{"formula": "TaZrC2", "sg": "P4/mmm", "xc": "GGA-PBEsol", "unit cell volume (Z = 1) [Å³]": 46.91}
{"formula": "Zr2S", "sg": "P63/mmc", "xc": "LDA", "unit cell volume [Å³]": 115.3, "number of atoms in the cell": 6}